Simulation summary

La2CuSi (Pmm2)
functional: DFT-r2SCAN
unit-cell volume (Z = 1): 96.33 Å³
volume per atom: 24.08 Å³